Within r²SCAN with HSE06 band edges, Si vacancy in Cd2SnSiP4 [I-4] is found to have a (+/2+) thermodynamic transition level above the valence band edge of 0.16 eV, a (+/2+) thermodynamic transition level below the conduction band edge of 1.79 eV, a (0/+) thermodynamic transition level above the valence band edge of 0.47 eV, a (0/+) thermodynamic transition level below the conduction band edge of 1.49 eV, a (-/0) thermodynamic transition level above the valence band edge of 1.73 eV and a (-/0) thermodynamic transition level below the conduction band edge of 0.23 eV.

Li on Sr's site in SrTiN2 [P4/nmm] was studied in r²SCAN with HSE06 band edges, where its (-/0) thermodynamic transition level above the valence band edge equals 0.01 eV and its (-/0) thermodynamic transition level below the conduction band edge equals 1.94 eV.

Within HSE, $\mathrm{Co_{i}}$ in Al$_{25}$Hf$_{12.5}$O$_{62.5}$ glass (arithmetic mean over sites) (remark: this method failed its lab check; a learned potential made the glass; often metastable) is found to have a (3+/4+) thermodynamic transition level above the valence band edge of -0.08 eV and a (3+/4+) thermodynamic transition level below the conduction band edge of 5.81 eV.

Interstitial H in SrCa3O4 [Pm-3m] was studied in DD-RSH-CAM, where its (-/+) thermodynamic transition level above the valence band edge equals 4.70 eV and its (-/+) thermodynamic transition level below the conduction band edge equals 2.06 eV.